We ran DFT-PBEsol on CuYGe (P63mc, hexagonal) and found that its volume of the conventional unit cell (Z = 2) is 109.9 Å³. We ran revPBE on rhodochrosite (MnCO3) (R-3c, rhombohedral) and found that its unit cell volume (hexagonal axes) is 328.8 Å³, its number of formula units Z is 6 and its volume per atom is 10.96 Å³. When FeIr3 (I4/mmm, tetragonal) is calculated with DFT-PBEsol, the unit cell volume is 107.1 Å³ and the number of atoms in the cell is 8. We ran PET-OMat-S (machine-learned potential) on Be2PdZnAl2 (Pm, monoclinic) and found that its unit cell volume (12 atoms) is 174.0 Å³. We ran r²SCAN+D3(BJ) on Bi3SbSe3Te3 (R3m) and found that its unit cell volume (hexagonal axes, Z = 3) is 938.4 Å³. When Na2S (P63/mmc, hexagonal) is calculated with PBE+D4, the cell volume (6 atoms) is 120.2 Å³ and the volume per atom is 20.03 Å³. When L12 Pt3Ti (Pm-3m) is calculated with DFT-r2SCAN, the volume of the unit cell (4 atoms) is 60.28 Å³. When rock-salt HgS is calculated with DFT-PBE, the unit cell volume is 173.4 Å³, the number of formula units Z is 4 and the volume per atom is 21.67 Å³. We ran DFT-r2SCAN on ordered In0.6Ga0.4P0.6Sb0.4 (Cm, monoclinic) and found that its cell volume V (20 atoms) is 534.2 Å³. When rock-salt NaCl (Fm-3m) is calculated with PBE+D3(BJ), the unit cell volume is 176.5 Å³, the number of atoms in the cell is 8 and the volume per atom is 22.06 Å³. When LuSc2Hf6 (R3m, rhombohedral) is calculated with DFT-PBEsol, the volume of the conventional unit cell (hexagonal axes, 27 atoms) is 607.5 Å³. We ran r²SCAN+U on TiVO4 (Pca21, orthorhombic) and found that its unit cell volume is 218.2 Å³, its number of formula units Z is 4 and its volume per atom is 9.090 Å³. We ran PBE+D3(BJ) on demicheleite-(Cl) (BiSCl) and found that its volume of the unit cell is 302.5 Å³ and its number of formula units Z is 4. When rock-salt GeTe is calculated with DFT-PBE, the unit cell volume is 217.8 Å³ and the number of atoms in the cell is 8. When Rb2MnSe2 (Ibam, orthorhombic) is calculated with DFT-PBE, the cell volume (Z = 4) is 685.7 Å³. We ran PET-OMat-S (machine-learned potential) on ordered In0.25Al0.625Ga0.125 (Fmmm, orthorhombic) and found that its unit cell volume is 633.5 Å³, its number of atoms in the cell is 32 and its volume per atom is 19.80 Å³. When ordered Hf0.25Ti0.75Si (Pm, monoclinic) is calculated with DFT-r2SCAN, the unit cell volume is 245.1 Å³, the number of atoms in the cell is 16 and the volume per atom is 15.32 Å³. When Ca6P3Br2Cl (P31m, trigonal) is calculated with PBE+D3(BJ), the cell volume (Z = 1) is 344.3 Å³. We ran DFT (LDA) on LaScO3 (P3m1, trigonal) and found that its cell volume is 66.28 Å³, its number of atoms in the cell is 5 and its volume per atom is 13.26 Å³. We ran PET-OMAD-S (machine-learned potential) on Y2PdSi (Amm2, orthorhombic) and found that its conventional cell volume (8 atoms) is 174.7 Å³. When LiZn (Cmmm, orthorhombic) is calculated with DFT-PBEsol, the unit cell volume is 57.94 Å³ and the number of atoms in the cell is 4. We ran CHGNet 0.3.0 (machine-learned potential) on Ti5CN4 (I4/m) and found that its unit cell volume is 193.9 Å³ and its number of atoms in the cell is 20. We ran DFT-r2SCAN on CeB6 (Pm-3m, cubic) and found that its cell volume V (Z = 1) is 69.65 Å³. When Sc2ZrIn (I4/mmm, tetragonal) is calculated with BEEF-vdW, the cell volume V is 183.0 Å³ and the number of atoms in the cell is 8.